| Crystal | Symmetry | Method | Result |
|---|---|---|---|
| Bi4Te3S3 | R3m | r2SCAN+rVV10 and r2SCAN | largest longitudinal e 0.48 C/m²; largest longitudinal d 15.8 pC/N; largest shear d 29.7 pC/N; size of hydrostatic d 9.6 pC/N; largest longitudinal g 74.2 mV m/N; largest thickness coupling k2 2.4 % |
| Ga₂TiO₅ | P2₁ | r2SCAN | largest longitudinal e 0.26 C/m²; largest longitudinal d 2.0 pC/N; largest shear d 10.2 pC/N; size of hydrostatic d 1.2 pC/N; largest longitudinal g 11.8 mV m/N; largest thickness coupling k2 0.2 % |
| GeB₄O₇ | Pmn2₁ | r2SCAN | largest longitudinal e 1.05 C/m²; largest longitudinal d 4.1 pC/N; largest shear d 7.9 pC/N; size of hydrostatic d 4.0 pC/N; largest longitudinal g 40.4 mV m/N; largest thickness coupling k2 3.8 % |
| TiFeCoAl | F4̄3m | r2SCAN | largest longitudinal e 0.45 C/m²; largest longitudinal d 1.5 pC/N; largest shear d 2.6 pC/N; size of hydrostatic d 0.0 pC/N; largest longitudinal g 3.2 mV m/N; largest thickness coupling k2 0.1 % |
| SiP₂Se₆ | R3 | r2SCAN+rVV10 and r2SCAN | largest longitudinal e 0.15 C/m²; largest longitudinal d 3.6 pC/N; largest shear d 7.3 pC/N; size of hydrostatic d 0.2 pC/N; largest longitudinal g 33.0 mV m/N; largest thickness coupling k2 0.2 % |
| Cd₄Be₃Si₃O₁₂Te | P4̄3n | r2SCAN | largest longitudinal e 0.23 C/m²; largest longitudinal d 2.2 pC/N; largest shear d 3.9 pC/N; size of hydrostatic d 0.0 pC/N; largest longitudinal g 31.3 mV m/N; largest thickness coupling k2 0.4 % |
| LiTl3Mo2O8 | P63mc | r2SCAN | largest longitudinal e 0.96 C/m²; largest longitudinal d 32.4 pC/N; size of hydrostatic d 10.2 pC/N; largest longitudinal g 172 mV m/N; largest thickness coupling k2 11.9 %; largest shear thickness coupling k2 7.7 % |